* MoIr [P4/mmm]: DFT-PBEsol volume of the conventional unit cell (2 atoms) 29.08 Å³, volume per atom 14.54 Å³
* AuPtLaAg [R3m, no. 160]: DFT (r2SCAN) volume of the unit cell (hexagonal axes, Z = 3) 268.2 Å³
* SrSbAsO₆ [P312, no. 149]: DFT-PBEsol unit cell volume 122.1 Å³, number of formula units Z 1, volume per atom 13.57 Å³
* Ti₂NiS₄ [C2/m, no. 12]: DFT (r2SCAN) conventional cell volume 227.9 Å³, number of formula units Z 2
* GaAuSr₄ [P4/mmm, no. 123]: DFT-PBEsol unit-cell volume 209.9 Å³, number of atoms in the cell 6
* Hf₁₁ScN₁₂S₆ [P31m, no. 157]: DFT (r2SCAN) conventional cell volume (Z = 1) 426.6 Å³
* Sn₄PtCo [P4/mmm, no. 123]: DFT (r2SCAN) unit cell volume (6 atoms) 125.5 Å³, volume per atom 20.92 Å³
* Sc3Zn2Al [P4/mmm]: DFT (r2SCAN) unit-cell volume 112.4 Å³, number of atoms in the cell 6, volume per atom 18.73 Å³
* AgF [P6₃/mmc, no. 194]: DFT-PBE unit cell volume 75.88 Å³, number of atoms in the cell 4
* Nb₂Sr₃CS₄ [P2/c, no. 13]: DFT (r2SCAN) volume of the unit cell 1824 Å³, number of atoms in the cell 80
* WGeSi [Fdd2]: r²SCAN+rVV10 cell volume (Z = 8) 338.8 Å³
* Cs2IrCl6 [Fm-3m]: SevenNet-l3i5 (machine-learned potential) volume of the conventional unit cell 1163 Å³, number of atoms in the cell 36
* TaHfC₂ [P4/mmm, no. 123]: PET-MAD-S 1.6 (machine-learned potential) cell volume V (4 atoms) 46.79 Å³
* MgIn2O4 [Imma]: DFT (r2SCAN) volume of the unit cell 350.8 Å³, number of atoms in the cell 28
* Cr₂Fe₂O₅F₃ [Amm2, no. 38]: r²SCAN+U unit cell volume 250.6 Å³, number of formula units Z 2, volume per atom 10.44 Å³
* Gd₂NCl₂I [Pbcn, no. 60]: PBE+U conventional cell volume (Z = 4) 677.8 Å³, volume per atom 28.24 Å³
* TaVSn2 [I4mm]: hybrid DFT (HSE06) volume of the unit cell 164.7 Å³, number of formula units Z 2
* ScCo2Pb [Fm-3m]: DFT (r2SCAN) unit cell volume (Z = 4) 249.8 Å³
* Mo₄NbSc [F-43m, no. 216]: DFT (r2SCAN) unit cell volume (Z = 4) 420.5 Å³
* SnCdCu₂Te₄ [I-42m, no. 121]: PET-OMAD-S (machine-learned potential) cell volume V 473.4 Å³, number of formula units Z 2
* MoNbSe₄ [P-6m2, no. 187]: r²SCAN+rVV10 unit-cell volume 128.7 Å³, number of atoms in the cell 6
* LiSbTe₂ [Pnnm, no. 58]: MACE-MPA-0 (machine-learned potential) cell volume V (Z = 2) 233.2 Å³, volume per atom 29.16 Å³
* MgCaS₂ [R-3m, no. 166]: DFT (r2SCAN) cell volume V (hexagonal axes, Z = 3) 242.2 Å³, volume per atom 20.18 Å³
* TaO₂ [Pa-3, no. 205]: DFT (r2SCAN) conventional cell volume 128.4 Å³, number of formula units Z 4
* CdSiS [P3m1, no. 156]: r²SCAN+rVV10 cell volume V (Z = 1) 65.00 Å³
* C₁₈H₁₆B₂F₈N₄ [P-1, no. 2]: r²SCAN+rVV10 unit-cell volume 448.8 Å³, number of formula units Z 1, volume per atom 9.350 Å³
* PbHfSe₃Te [P3m1, no. 156]: rVV10 cell volume V 172.4 Å³, number of formula units Z 1
* ZnCaSO [Pmm2, no. 25]: WC volume of the conventional unit cell 134.3 Å³, number of formula units Z 2
* AgPt [Pm-3m, no. 221]: EAM (force field) cell volume V 31.92 Å³, number of atoms in the cell 2
* Sn₂Mg₂YLi [P-3m1, no. 164]: DFT (r2SCAN) volume of the unit cell 140.1 Å³, number of atoms in the cell 6
* perovskite KMgF3 [Pm-3m]: vdW-DF-cx cell volume V (Z = 1) 66.17 Å³
* Pr2S2Te [I4/mmm]: DFT-PBEsol unit cell volume (Z = 2) 266.6 Å³